Calculated properties

Si2C3 (space group R3m) | r2SCAN+rVV10 | unit cell volume (hexagonal axes, Z = 6): 297.8 Å³
BaSrTi2O6 (space group Fm-3m) | PBEsol | unit cell volume (40 atoms): 488.6 Å³ | volume per atom: 12.21 Å³
Y2Mn2IrRuGe4 (space group No. 21) | HSE12 | unit cell volume: 353.9 Å³ | number of atoms in the cell: 20
CaAg5 (space group No. 216) | vdW-DF-cx | cell volume (24 atoms): 465.0 Å³
LaAlB2O6 (space group No. 148) | AM05 | volume of the conventional unit cell (hexagonal axes): 317.6 Å³ | number of formula units Z: 3
PbCd2SeTe2 (space group No. 156) | PBEsol | conventional cell volume (Z = 2): 424.6 Å³
Li2BeB (space group No. 11) | r²SCAN | conventional cell volume (Z = 2): 104.7 Å³
SbOSe (space group No. 12) | r2SCAN+rVV10 | unit cell volume (12 atoms): 272.9 Å³